DFT results

NbFePt2 (space group P4/mmm) by DFT-LDA (remark: other calculations of this phase find no net moment) -> total magnetic moment per formula unit 0.72 μB
Cd₂PdPuO₆ (space group C2/m) by r²SCAN -> magnetic moment 0.00 μB/formula unit
Sr3Fe2SnO9 (space group P-3m1) by r²SCAN+U -> total magnetic moment 8.00 μB per formula unit
Heusler Co2MnSb (space group Fm-3m) by r²SCAN -> magnetic moment per formula unit 6.00 μB
Ba5Ta4O15 (space group P-3m1) by HSE -> total magnetic moment per formula unit 0.00 μB
CaCr₂Ga₂O₇ (space group C2/c) by PBE+U (remark: another spin order may be lower) -> total magnetic moment 6.0 μB/formula unit
Hf2TaTiO8 (space group Pmm2) by DFT-LDA (remark: another spin order may be lower) -> total spin moment 0.66 μB/formula unit
ScCr6IrTe12 (space group P-31m) by r²SCAN -> net moment per formula unit 18.32 μB
CoV (space group Pm-3m) by HSEsol -> total spin moment 2.02 μB per formula unit
PtTe₂Br₆ (space group P-1) by rev-vdW-DF2 -> magnetic moment 0.00 μB per formula unit
Gd₃Al₅O₁₂ garnet by r²SCAN+rVV10 (remark: the magnetic order is undecided) -> net magnetic moment 0.00 μB per formula unit
Ti₅FeZn₄ (space group P4/mmm) by PBEsol+SOC -> magnetic moment 0.17 μB/formula unit